{"compound": "Rb2Pt(IO3)6", "space_group": "#148", "system": "at 600 K", "method": "r2SCAN", "phonon thermal conductivity (κph) [W m-1 K-1]": 0.92, "isotopically pure lattice thermal conductivity [W m-1 K-1]": 0.92, "κ_lat (grain size 100 nm) [W m-1 K-1]": 0.86, "phononic thermal diffusivity [mm²/s]": 0.39, "volumetric heat capacity at constant volume [MJ/(m³ K)]": 2.39, "heat-capacity-weighted relative anharmonic linewidth (% of phonon frequency)": 6.2}
{"compound": "BaSi7N10", "space_group": "#7", "system": "at 600 K", "method": "r2SCAN", "κL along a [W m-1 K-1]": 3.3, "κ_lat (b axis) [W m-1 K-1]": 3.4, "c-axis phonon thermal conductivity kph [W m-1 K-1]": 5.5}
{"compound": "CuInF6", "space_group": "R-3", "system": "at 300 K", "method": "r2SCAN", "κL along a [W m-1 K-1]": 6.3, "κ_lat (b axis) [W m-1 K-1]": 6.3, "c-axis phonon thermal conductivity kph [W m-1 K-1]": 9.0}
{"compound": "Y2SiO4S", "space_group": "#57", "system": "at 600 K", "method": "r2SCAN", "κL along a [W m-1 K-1]": 1.8, "κ_lat (b axis) [W m-1 K-1]": 2.9, "c-axis phonon thermal conductivity kph [W m-1 K-1]": 1.9}
{"compound": "RbY2CuS4", "space_group": "#63", "system": "at 600 K", "method": "r2SCAN", "κL along a [W m-1 K-1]": 2.0, "κ_lat (b axis) [W m-1 K-1]": 1.2, "c-axis phonon thermal conductivity kph [W m-1 K-1]": 1.4}
{"compound": "shortite Na2Ca2(CO3)3", "system": "at 300 K", "method": "r2SCAN", "κL along a [W m-1 K-1]": 1.9, "c-axis phonon thermal conductivity kph [W m-1 K-1]": 1.5}
{"compound": "α-divanadium pentoxide", "system": "at 300 K", "method": "r2SCAN+rVV10", "κL along a [W m-1 K-1]": 11, "κ_lat (b axis) [W m-1 K-1]": 5.8, "c-axis phonon thermal conductivity kph [W m-1 K-1]": 3.8, "experiment": "thermal conductivity 4.4 W/(m K) (298 K)"}
{"compound": "Sm3AgSiS7", "space_group": "#173", "system": "at 600 K", "method": "r2SCAN", "κL along a [W m-1 K-1]": 0.86, "κ_lat (b axis) [W m-1 K-1]": 0.86, "c-axis phonon thermal conductivity kph [W m-1 K-1]": 1.8}
{"compound": "Y3O2(SeO3)2Cl", "space_group": "#62", "system": "at 300 K", "method": "r2SCAN", "phonon thermal conductivity (κph) [W m-1 K-1]": 1.7, "isotopically pure lattice thermal conductivity [W m-1 K-1]": 1.7, "κ_lat (grain size 100 nm) [W m-1 K-1]": 1.5, "phononic thermal diffusivity [mm²/s]": 0.82, "volumetric heat capacity at constant volume [MJ/(m³ K)]": 2.06, "heat-capacity-weighted relative anharmonic linewidth (% of phonon frequency)": 2.3}
{"compound": "GdRuO4", "space_group": "#2", "system": "at 300 K", "method": "r2SCAN", "κL along a [W m-1 K-1]": 4.2, "κ_lat (b axis) [W m-1 K-1]": 4.7, "c-axis phonon thermal conductivity kph [W m-1 K-1]": 2.2}
{"compound": "Ca5Cr3O12Cl", "space_group": "P63", "system": "at 300 K", "method": "r2SCAN+U", "phonon thermal conductivity (κph) [W m-1 K-1]": 1.4, "isotopically pure lattice thermal conductivity [W m-1 K-1]": 1.4, "κ_lat (grain size 100 nm) [W m-1 K-1]": 1.3, "phononic thermal diffusivity [mm²/s]": 0.62, "volumetric heat capacity at constant volume [MJ/(m³ K)]": 2.26, "heat-capacity-weighted relative anharmonic linewidth (% of phonon frequency)": 4.7}
{"compound": "CoZrSbO6", "space_group": "P42nm", "system": "at 300 K", "method": "r2SCAN+U", "κL along a [W m-1 K-1]": 8.0, "κ_lat (b axis) [W m-1 K-1]": 8.0, "c-axis phonon thermal conductivity kph [W m-1 K-1]": 8.4}